When FeMn3Zr2 (P63/mmc) is calculated with r2SCAN, the cell volume V is 193.1 Å³, the number of atoms in the cell is 12 and the volume per atom is 16.09 Å³. We ran PBEsol on SnHgCu2Se2Te2 (Fmm2) and found that its volume of the conventional unit cell is 856.2 Å³ and its number of formula units Z is 4. When AlB2-type NbB2 (P6/mmm) is calculated with r2SCAN, the unit cell volume (Z = 1) is 27.70 Å³. When KLaTi2O6 (Fm-3m) is calculated with PBEsol, the cell volume V (40 atoms) is 469.7 Å³. When Ge7Si (Amm2) is calculated with MACE-MPA-0 (machine-learned potential), the volume of the unit cell is 366.5 Å³ and the number of formula units Z is 2. When Mo2SmSiC (Cmcm) is calculated with PBE, the conventional cell volume (Z = 4) is 332.6 Å³. We ran PET-OMAD-S+D3(BJ) (machine-learned potential) on AlInN2 (R3m) and found that its volume of the unit cell (hexagonal axes) is 152.0 Å³ and its number of formula units Z is 3. When CrScF5 (C2/c) is calculated with r²SCAN+U+rVV10, the cell volume is 374.4 Å³ and the number of atoms in the cell is 28. When Ba2Ga2TaNbO10 (P-1) is calculated with r2SCAN, the unit-cell volume is 228.5 Å³ and the number of formula units Z is 1. When Rh4VMg3 (R-3m) is calculated with PBEsol, the volume of the unit cell (hexagonal axes, 24 atoms) is 339.7 Å³. When ZnTe is calculated with Stillinger-Weber (force field), the cell volume is 227.1 Å³ and the number of atoms in the cell is 8. When V2Ca3O8 (C2/m) is calculated with N12, the volume of the unit cell (26 atoms) is 334.1 Å³. We ran PBEsol on Li2NaSb (R3m) and found that its cell volume (hexagonal axes, 12 atoms) is 293.6 Å³ and its volume per atom is 24.47 Å³. We ran HSE06 on PdCd6O8 (Fm-3m) and found that its unit cell volume (60 atoms) is 805.8 Å³. When RbYTe2 (P63/mmc) is calculated with PBEsol, the unit cell volume (8 atoms) is 287.7 Å³ and the volume per atom is 35.97 Å³. When Sn2ZrS2Se4 (Cm) is calculated with optPBE-vdW, the cell volume (Z = 2) is 480.3 Å³. We ran r2SCAN on FeMo3Ta4 (Pmmm) and found that its volume of the conventional unit cell is 129.0 Å³ and its number of formula units Z is 1. We ran SevenNet-0 (machine-learned potential) on V2LuEuSe8 (I-4m2) and found that its unit cell volume is 701.3 Å³, its number of formula units Z is 2 and its volume per atom is 29.22 Å³. When Al2GaLuSe6 (R3m) is calculated with r2SCAN, the cell volume V (hexagonal axes, 30 atoms) is 753.6 Å³. We ran PET-OMat-S (machine-learned potential) on ZrHf3O8 (P-4m2) and found that its conventional cell volume is 135.9 Å³ and its number of atoms in the cell is 12. When Mo3NbTaHf (Cmm2) is calculated with HSE03, the cell volume is 204.8 Å³ and the number of formula units Z is 2. We ran r2SCAN on Tl4LiF5 (I4/m) and found that its conventional cell volume is 364.2 Å³ and its number of formula units Z is 2. When BiBa2NbO6 (P4/mmm) is calculated with r2SCAN, the volume of the unit cell (Z = 1) is 158.0 Å³. We ran SevenNet-0 (machine-learned potential) on AlSc2N3 (P-3m1) and found that its volume of the unit cell (6 atoms) is 62.79 Å³ and its volume per atom is 10.46 Å³. When Zn2Hg2Se3Te (R3m) is calculated with r²SCAN+rVV10, the unit cell volume (hexagonal axes) is 650.3 Å³ and the number of atoms in the cell is 24. When InCuSe2 (R3m) is calculated with PBE, the unit-cell volume (hexagonal axes) is 308.0 Å³ and the number of formula units Z is 3. We ran PBEsol on AlInZn (P4mm) and found that its unit cell volume (3 atoms) is 59.52 Å³ and its volume per atom is 19.84 Å³. When Sn5Pt5Zr2Th3 (C2) is calculated with r2SCAN, the cell volume (Z = 2) is 731.1 Å³. When Ag3CuBr6 (P21/c) is calculated with r²SCAN+rVV10, the cell volume (Z = 2) is 510.0 Å³. When Ag2CdGeTe2S2 (C2) is calculated with PBEsol, the cell volume V is 423.7 Å³, the number of formula units Z is 2 and the volume per atom is 26.48 Å³. When wurtzite AlN (P63mc) is calculated with MEAM (force field), the cell volume V is 41.76 Å³ and the number of atoms in the cell is 4. We ran MACE-MPA-0 (machine-learned potential) on Ca2AgGe2 (C2/m) and found that its unit-cell volume (Z = 4) is 467.6 Å³ and its volume per atom is 23.38 Å³.